Computed values

1. In₂O₃ (indium(III) oxide), Mnᵢ diffusion, bixbyite, 2+ charge state, unpaired electrons: 5: RPA+ on HSE06's orbitals (remark: this method missed its lab check) three-dimensional diffusion barrier 0.94 eV